crystal  space group  case  method  result
Ba2PdF6  Cmce  F 1s core level, reference: LiF, in space group 225  r2SCAN meta-GGA  initial-state term of the binding energy shift ΔEB 2.86 eV; final-state contribution to the CLS -1.22 eV
La3Si6N11  P4bm  La 3d core level, reference: fcc lanthanum, in space group 225  r2SCAN meta-GGA  initial-state term of the binding energy shift ΔEB -2.08 eV